GGA-PBEsol predicts that perovskite KNiF₃ has a unit cell volume of 62.90 Å³ and a number of formula units Z of 1.
GGA-PBE predicts that Al₂SiO₂N₂ (P2₁/m, monoclinic) has a unit cell volume of 158.8 Å³ and a number of atoms in the cell of 14.
MACE-MPA-0 (machine-learned potential) predicts that CoCuAl₅ (R3m, rhombohedral) has a unit cell volume (hexagonal axes, Z = 3) of 302.3 Å³.
MACE-MPA-0+D3(BJ) (machine-learned potential) gives Mg₃S₂Se (P3̄m1, trigonal) a unit cell volume of 107.6 Å³ and a number of atoms in the cell of 6.